DFT results

DD-RSH-CAM run on 4H-SiC, K substitutional on C, 2b site (1/3, 2/3, 0.44) (remark: further charges may be stable) finished: (0/-) CTL above the VBM = 2.65 eV, (0/-) CTL below the CBM = 0.71 eV, (-/2-) CTL above the VBM = 3.00 eV, (-/2-) CTL below the CBM = 0.36 eV
HSE run on pseudowollastonite-type BaGeO3 (space group C2/c), C on O's site, site 8f at 0.11 0.31 0.75 finished: (4+/3+) CTL above the VBM = 0.86 eV, (4+/3+) CTL below the CBM = 4.55 eV, (-/2-) CTL above the VBM = 4.62 eV, (-/2-) CTL below the CBM = 0.80 eV
HSE run on orthorhombic TiY₂O₅, O vacancy, 4c site (0.27, 0.25, 0.38) (remark: further charges may be stable) finished: (2+/+) CTL above the VBM = 3.71 eV, (2+/+) CTL below the CBM = 1.48 eV, (+/0) CTL above the VBM = 3.90 eV, (+/0) CTL below the CBM = 1.29 eV
HSE run on triclinic C₂₈H₁₆Cu₂FeN₁₂ (space group P1̄), S substitutional on N, Wyckoff 2i, at 0.2 0.79 0.02 in direct coordinates finished: (+/0) CTL above the VBM = 1.01 eV, (+/0) CTL below the CBM = 1.71 eV
HSE run on CaGeO3 wollastonite (space group P-1), Cl on O's site, site 2i at 0.23 0.64 0.54 finished: (+/-) CTL above the VBM = 3.78 eV, (+/-) CTL below the CBM = 1.71 eV
HSE run on Sc–O glass (40 at.% Sc and 60 at.% O), interstitial Cu, ⟨…⟩ over sites (remark: this method failed its lab check; a learned potential made the glass) finished: (2+/+) CTL above the VBM = 2.23 eV, (2+/+) CTL below the CBM = 3.25 eV, (+/0) CTL above the VBM = 4.52 eV, (+/0) CTL below the CBM = 0.97 eV
r2SCAN with HSE06 band edges run on 2H-NiBaO₃, N substitutional on O finished: (+/0) CTL above the VBM = 1.24 eV, (+/0) CTL below the CBM = 2.01 eV, (0/-) CTL above the VBM = 2.55 eV, (0/-) CTL below the CBM = 0.70 eV
r2SCAN with HSE06 band edges run on rutile MgF2 (space group P42/mnm), S on F's site (remark: further charges may be stable) finished: (3+/+) CTL above the VBM = 2.46 eV, (3+/+) CTL below the CBM = 7.01 eV, (+/0) CTL above the VBM = 3.12 eV, (+/0) CTL below the CBM = 6.35 eV, (0/-) CTL above the VBM = 5.68 eV, (0/-) CTL below the CBM = 3.80 eV